Calculated properties

Calculations on the (100) surface of ScMgCo4 [F-43m] (ending in half a plane of Mg over 2 Co) with r2SCAN yield an isotropic surface stress f (tensile positive) of 1.9 N/m.
Calculations on the V5P3(10-12) surface [P63/mcm] (P-terminated, with V beneath) with r2SCAN yield an isotropic surface stress f (tensile positive) of 1.6 N/m.
Calculations on the (101) surface of Ru5Al4Ge [P4/mmm] (ending in half a plane of RuGe over RuAl) with r2SCAN yield an isotropic surface stress f (tensile positive) of 1.2 N/m.
With r2SCAN, we obtain for the PdP2(100) surface [C2/c] (P-terminated, with Pd beneath) an isotropic surface stress f (tensile positive) of -0.3 N/m.
Calculations on the BaSr2AlO4F(100) surface [I4/mcm] (Sr-terminated, with 2 O beneath) with r2SCAN yield an isotropic surface stress f (tensile positive) of 0.4 N/m.
Calculations on the hexagonal SrNiO3(10-10) surface (Sr-terminated, with O beneath) with r2SCAN+U yield an isotropic surface stress f (tensile positive) of 1.0 N/m.
Calculations on the Ba4Ir3O10(010) surface [P21/c] (O-terminated, with IrO2 beneath) with r2SCAN yield an isotropic surface stress f (tensile positive) of 0.8 N/m.
Calculations on the Pd2TiIn(111) surface [Fm-3m] (terminated by a half layer of In, with Pd beneath) with r2SCAN yield an isotropic surface stress f (tensile positive) of 2.4 N/m.
Calculations on the (103) surface of YFe2Ge2 [I4/mmm] (ending in Fe over Ge) with r2SCAN yield an isotropic surface stress f (tensile positive) of 0.7 N/m.
With r2SCAN, we obtain for the orthorhombic CaH2(100) surface (H-terminated, with H and Ca beneath) an isotropic surface stress f (tensile positive) of 0.8 N/m.
Calculations on the Ba2Pd5Ge4(110) surface [Cmce] (Pd-terminated, with Ge and Ba beneath) with r2SCAN yield an isotropic surface stress f (tensile positive) of 1.7 N/m.
With r2SCAN, we obtain for the Ba3In2O6(001) surface [I4/mmm] (O-terminated, with Ba beneath) an isotropic surface stress f (tensile positive) of 1.5 N/m.
With r2SCAN+rVV10, we obtain for the HgCd2Te3(010) surface [Cc] (HgCdTe2-terminated, with Cd2Te2 beneath) an isotropic surface stress f (tensile positive) of 0.3 N/m.
With r2SCAN, we obtain for the Au(111) surface [Fm-3m] (Au-terminated, with Au beneath) an isotropic surface stress f (tensile positive) of 3.5 N/m.
With r2SCAN, we obtain for the (112) surface of YbIrIn5 [P4/mmm] (ending in 2 In over YbIrIn) an isotropic surface stress f (tensile positive) of 1.6 N/m.
Calculations on the SnO(130) surface [Pmn21] (terminated by O (out of SnO), with Sn (out of SnO) and SnO beneath) with r2SCAN+rVV10 yield an isotropic surface stress f (tensile positive) of 0.2 N/m.
Calculations on the MgZn3S4(100) surface [P-43m] (terminated by a half layer of Zn, with 2 S beneath) with r2SCAN yield an isotropic surface stress f (tensile positive) of -0.5 N/m.
With r2SCAN, we obtain for the TiNb2C3(10-1) surface [C2/m] (TiNb2C3-terminated, with TiNb2C3 beneath) an isotropic surface stress f (tensile positive) of 3.1 N/m.
With r2SCAN, we obtain for the La2MgZnSe5(010) surface [Cmc21] (Se-terminated, with Se beneath) an isotropic surface stress f (tensile positive) of 0.8 N/m.
With r2SCAN+U, we obtain for the BaCo2(PO4)2(0001) surface [R-3] (Co-terminated, with 3 O beneath) an isotropic surface stress f (tensile positive) of -1.3 N/m.
With r2SCAN, we obtain for the HoFe4Al8(110) surface [I4/mmm] (terminated by a half layer of Fe, with 2 Al beneath) an isotropic surface stress f (tensile positive) of 0.8 N/m.
With r2SCAN, we obtain for the LiGaCl4(001) surface [P21/c] (terminated by 2 Cl, with Li beneath) an isotropic surface stress f (tensile positive) of 0.0 N/m.
With r2SCAN, we obtain for the Ag2S2O7(001) surface [P-1] (terminated by a half layer of O, with a half layer of O and S beneath) an isotropic surface stress f (tensile positive) of 0.5 N/m.
With r2SCAN, we obtain for the La3Cu2Al3(100) surface [Cmcm] (La3Cu2Al3-terminated, with La3Cu2Al3 beneath) an isotropic surface stress f (tensile positive) of 1.8 N/m.